TaRh (P4/nmm) by PET-OMat-S (machine-learned potential) => shear modulus (Hill average) 57.13 GPa, Young's modulus (Hill average) 156.9 GPa, elastic constant C11 256.3 GPa, elastic constant C12 226.0 GPa, elastic constant C13 164.8 GPa, elastic constant C33 244.4 GPa